Calculated properties

r²SCAN predicts that LiPmS2 in R-3m has a m* of holes parallel to the (001) plane of 2.3 m_e and a hole effective mass along the c axis of 0.44 m_e.
vdW-DF-cx predicts that a (110)-oriented film of PPtRu (about 8 Å thick, with Ir for the outermost Pt) has a vacuum work function of 5.0 eV.
r²SCAN gives Au3Ga2Pd2 in C2/m an elastic constant C11 of 159 GPa, an elastic constant C12 of 127 GPa, an elastic constant C13 of 123 GPa, an elastic constant C22 of 174 GPa, an elastic constant C23 of 141 GPa and an elastic constant C33 of 127 GPa.
r²SCAN gives CoFeSi2Y2 in P-4m2 an unscreened Drude ħω_p of 3.24 eV, a lowest principal unscreened plasma frequency of 2.72 eV, a lowest-energy plasmon of 16.18 eV, a Q_LSP (−ε′/ε″) at 633 nm of 0.11, an opaque-surface solar absorptance α_sol of 50 % and a T_lum (film thickness 10 nm) of 40 %.
r2SCAN+U predicts that AgCuF6Sc in C2/c has a magnetic polarization J of 0.090 T.
r2SCAN+rVV10 shifted to the HSE06 gap gives Sr2Sn(Se4)(OH)6·6H2O in P-1 a computed absorption onset energy minus bandgap of 1.04 eV, an optical absorption edge at 10 μm⁻¹ (direct transitions only) of 3.36 eV, an α_dir(589 nm) of 0.64 per μm and a η_max of an ideal 0.5 μm thick solar cell (direct transitions only) of 14.5 %.
r²SCAN predicts that Si on Ge's site next to Si on Ge's site in diamond-cubic Ge in Fd-3m has a lowest energy found at a separation of 4.01 Å relative to the nearest-neighbor pair (charge state 0) of 0.01 eV, a lowest energy found at a separation of 4.71 Å relative to the nearest-neighbor pair (charge state 0) of 0.00 eV and a lowest energy found at a separation of 5.68 Å relative to the nearest-neighbor pair (charge state 0) of 0.00 eV.
HISS predicts that Nb(Pt) in FeSi-type AlPt (1 in 16) has a density of states within about 0.4 eV of the Fermi energy of 0.230 states/eV per atom.
r²SCAN predicts that the CoY3 (001) surface in Pnma (top layer Co, then Y) has an isotropic surface stress f (tensile positive) of -0.3 N/m.
r²SCAN gives Au4CuMg5 in P4/mmm a computed E_gap with SO coupling of 0.00 eV.
r²SCAN gives Cu2La2P3 in C2/m a Fermi-level density of states of 0.028 per eV per atom.
r2SCAN+rVV10 gives the 99Ru Mössbauer resonance in Br2Cl2Ru in Cmmm an isomer shift (IS) at the Ru site relative to Ru metal of -0.41 mm/s, a Ru quadrupole coupling constant of 0.39 mm/s, a principal EFG component Vzz at the Ru site of 4.98 ×10²¹ V/m² and a η of the EFG at Ru of 0.39.
r²SCAN predicts that AlCu5Zn in Cmcm has an unscreened Drude ħω_p of 6.57 eV, a lowest principal unscreened plasma frequency of 6.41 eV, a lowest-energy plasmon of 12.58 eV, a Q_LSP (−ε′/ε″) at 633 nm of 1.7, an opaque-surface solar absorptance α_sol of 25 % and a T_lum (film thickness 10 nm) of 38 %.
r²SCAN predicts that nickel(II) telluride in R3m has a mass per unit volume of 7.97 g/cm3, an energy above the convex hull of competing phases of 5 meV per atom and a DOS at EF of 0.54 per eV per atom. Measurements on NiTe (NiAs type, P63/mmc) find a density of 8.37 g/cm³ (X-ray density, X-ray powder diffraction).
PBEsol gives BiCu3InSn3 in Pmm2 (at 4.5 GPa) (remark: doubtful: the k-mesh, or the interpolation on it, may be too coarse) a density of states within about 0.2 eV of the Fermi energy of 0.349 states/eV per atom.
r2SCAN+rVV10 gives C2H8B2F6LiNO in Cmcm an average partial charge on lithium by Bader partitioning of 0.92 e, an average partial charge on boron by Bader partitioning of 2.46 e, an average partial charge on carbon by Bader partitioning of 0.26 e, an average partial charge on oxygen by Bader partitioning of -1.26 e, an average partial charge on nitrogen by Bader partitioning of -1.57 e and an average partial charge on hydrogen by Bader partitioning of 0.20 e.